Calculated properties

formula & space group & method & remark & result & experiment \\
\hline
NaCd$_2$Zn$_2$As$_3$ & R-3m & r2SCAN & - & E$_{hull}$ 0.0 meV per atom; atomization energy per atom 2.19 eV per atom; calculated density 5.49 g cm⁻³ & - \\
KSc$_5$S$_8$ & C2/m & r2SCAN & - & E$_{hull}$ 13 meV per atom; atomization energy per atom 5.34 eV per atom; calculated density 2.73 g cm⁻³ & - \\
Li$_3$PmSm$_2$Te$_6$ & C2/m & r2SCAN+rVV10 & 4f levels left out & E$_{hull}$ 0.0 meV per atom; calculated density 5.78 g cm⁻³; DFT+SOC formation energy -1.518 eV per atom & - \\
ordered SnI$_{1.5}$Cl$_{0.5}$ & C2/m & r2SCAN+rVV10 & - & E$_{hull}$ 32 meV per atom; atomization energy per atom 2.77 eV per atom; calculated density 4.94 g cm⁻³; DFT+SOC formation energy -0.656 eV per atom & - \\
Na2SnF6 & P42/mnm & r2SCAN & - & E$_{hull}$ 0.0 meV per atom; atomization energy per atom 4.13 eV per atom; calculated density 3.61 g cm⁻³; DFT+SOC formation energy -2.936 eV per atom & Na2SnF6 (tetragonal): density 3.64 g/cm³ \\
Tl$_3$Ac$_2$NpSe$_6$ & C2/m & r2SCAN+rVV10 & - & E$_{hull}$ 25 meV per atom; atomization energy per atom 4.53 eV per atom; calculated density 7.55 g cm⁻³; DFT+SOC formation energy -1.488 eV per atom & - \\
KPuCl5 & C2/c & r2SCAN+U & - & E$_{hull}$ 39 meV per atom; calculated density 3.17 g cm⁻³ & - \\
K$_2$VBr$_4$F$_2$ & I4/mmm & r2SCAN+U+rVV10 & - & E$_{hull}$ 20 meV per atom; calculated density 3.48 g cm⁻³ & - \\